DFT results

r2SCAN+rVV10 run on Th2GeTe (space group R-3m, No. 166) finished: net moment = 0.00 μB per formula unit
DFT-r2SCAN run on Nb16Sn5C12 (space group P-6m2) finished: net magnetic moment = 0.00 μB per formula unit
DFT-r2SCAN run on Ti2Tl2O7 (space group P21, No. 4) finished: total spin moment per formula unit = 0.00 μB
DFT (LDA) run on In3RuFe2 (space group P4/mmm, No. 123) (remark: another spin order may be lower) finished: net moment per formula unit = 3.70 μB
DFT-r2SCAN run on PbMn2MgO6 (space group R3, No. 146) (remark: another spin order may be lower) finished: magnetic moment = 6.0 μB per formula unit
DFT-r2SCAN run on TlRh (space group P63/mmc, No. 194) finished: total spin moment = 0.49 μB per formula unit
DFT-r2SCAN run on LiClO4 (space group Cmcm, No. 63) finished: total magnetic moment = 0.00 μB per formula unit
DFT-r2SCAN run on Mn6HgS7 (space group I-4m2, No. 119) (remark: another spin order may be lower) finished: magnetic moment = 30.00 μB per formula unit
DFT-PBE run on AlCuCoRu (space group F-43m, No. 216) (remark: another spin order may be lower) finished: net magnetic moment per formula unit = 1.62 μB
DFT-HSE06 run on tetragonal Rh2CuO4 finished: magnetic moment per formula unit = 0.00 μB
r2SCAN+rVV10 run on Pt3OsSb3As3Te2 (space group R3, No. 146) finished: magnetic moment per formula unit = 0.00 μB
DFT-PBEsol run on C4H14I2CoN2O6 (space group P21/c, No. 14) (remark: another spin order may be lower) finished: total magnetic moment = 3.00 μB per formula unit
r2SCAN+SOC run on YFeB (space group P4/nmm) finished: net magnetic moment = 1.12 μB/formula unit
DFT-HSE06 run on Pd5NiCo6Fe4 (space group P-1, No. 2) (remark: another spin order may be lower) finished: magnetic moment = 27.09 μB per formula unit
r2SCAN+U+rVV10 run on VNb2O7 (space group Cc, No. 9) (remark: the magnetic order is undecided) finished: net magnetic moment = 1.0 μB/formula unit
r2SCAN+rVV10 run on Pb3In10Te3 (space group P4/mmm, No. 123) finished: net magnetic moment = 0.00 μB per formula unit